According to r²SCAN, P2SnZn in I-42d (remark: a coarse k-mesh leaves it low) has an electronic permittivity of 9.9. When it is measured, the electronic permittivity is 8.08 (chalcopyrite, 300 K).
According to HSE, Ge2SiSe6 in C2/c has an electronic permittivity of 6.57, a refractive index of 2.56, a birefringence of 0.122, a reflectance below the gap of 0.192 and an electronic polarisability of 37.2 Å³ per formula unit.
According to HSE, CrO12P3TiZn in R3c has an electronic permittivity of 3.24, a refractive index of 1.80, a birefringence of 0.019, a reflectance below the gap of 0.082 and an electronic polarisability of 21.9 Å³ per formula unit.
At the HSE level, G-La2Si2O7 in P21/c shows an electronic permittivity of 3.08, a refractive index of 1.75, a birefringence of 0.006, a reflectance below the gap of 0.075 and an electronic polarisability of 15.4 Å³ per formula unit. As measured, La2Si2O7 (phase not stated) has a refractive index of 1.762 (at 589 nm, greatest principal value).
At the HSE level, O4RuZn in P2/c shows an electronic permittivity of 8.89, a refractive index of 2.98, a birefringence of 0.529, a reflectance below the gap of 0.248 and an electronic polarisability of 11.0 Å³ per formula unit.
At the r2SCANh level, GaN5Th3 in P4/ncc shows an electronic permittivity of 7.58, a lowest optical vibration at Γ of 32 cm⁻¹ and a highest vibration at Γ, with the longitudinal shift of 746 cm⁻¹.
According to HSE, AlNbO6Sr2 in Fm-3m has an electronic permittivity of 4.04, a refractive index of 2.01, a birefringence of 0.000, a reflectance below the gap of 0.113 and an electronic polarisability of 14.2 Å³ per formula unit.
According to r²SCAN, SrCa3Sn2 in Pmc21 has an electronic permittivity of 13.6, an ionic permittivity of 10.5, a refractive index of 3.69, a birefringence of 0.129, a reflectance below the gap of 0.328 and an electronic polarisability of 38.8 Å³ per formula unit.
At the r²SCAN level, GePtZr in F-43m shows an electronic permittivity of 15.8, an ionic permittivity of 3.62, a refractive index of 3.98, a birefringence of 0.000, a reflectance below the gap of 0.358 and an electronic polarisability of 11.7 Å³ per formula unit.
At the r2SCAN and r2SCAN+rVV10 level, BaS2SeZr in P4/mmm (remark: has imaginary modes) shows an electronic permittivity of 9.21, a refractive index of 3.04, a birefringence of 0.001, a reflectance below the gap of 0.254, an electronic polarisability of 23.1 Å³ per formula unit and a highest polar longitudinal frequency of 431 cm-1.
At the HSEsol level, NbSbO4 in Pna21 shows an electronic permittivity of 5.31.
According to HSE, CaMn3O5 in P21/m has an electronic permittivity of 15.0, a refractive index of 3.87, a birefringence of 3.484, a reflectance below the gap of 0.347 and an electronic polarisability of 19.5 Å³ per formula unit.
According to r²SCAN, CaGe4O9 in C2 has an electronic permittivity of 3.27, an ionic permittivity of 8.37, a refractive index of 1.81, a birefringence of 0.030, a reflectance below the gap of 0.083 and an electronic polarisability of 17.5 Å³ per formula unit.
According to HSE, C20H10CoN12 in P-1 has an electronic permittivity of 2.89, a refractive index of 1.70, a birefringence of 0.254, a reflectance below the gap of 0.067 and an electronic polarisability of 45.4 Å³ per formula unit.
According to r2SCAN+rVV10 and PBEsol+U, Bi6MnSe10 in R-3m has an electronic permittivity of 17.5, an ionic permittivity of 35.7, a refractive index of 4.18, a birefringence of 0.776, a reflectance below the gap of 0.377 and an electronic polarisability of 95.9 Å³ per formula unit.
At the HSE level, CsGaH4 in Pnma shows an electronic permittivity of 2.57, a refractive index of 1.60, a birefringence of 0.016, a reflectance below the gap of 0.054 and an electronic polarisability of 9.49 Å³ per formula unit.